DFT results

monoclinic YScW₂N₆ [No. 15]; r2SCAN; mean Bader charge on yttrium atoms 2.15 e; mean Bader charge on scandium atoms 1.99 e; mean Bader charge on tungsten atoms 2.50 e; mean Bader charge on nitrogen atoms -1.52 e